Q: What does PBEsol, harmonic, at constant volume give for Hf6ZnSb2 [No. 189] (element: Sb)?
A: The isochoric heat capacity at T = 298 K from harmonic lattice dynamics (DFT-PBEsol) is 216.0 J/(mol K).

Q: What does PBEsol, harmonic, at constant volume give for KNaBe2F6 [No. 1]?
A: The isochoric heat capacity at T = 298 K from harmonic lattice dynamics (DFT-PBEsol) is 193 J/(mol K).